First-principles data

When Rb3SrCe2O6 (C2/m) is calculated with r2SCAN+U, the magnetic moment is 1.00 μB/formula unit.

When rock-salt InN (Fm-3m) is calculated with DFT (r2SCAN), the magnetic moment is 0.00 μB/formula unit.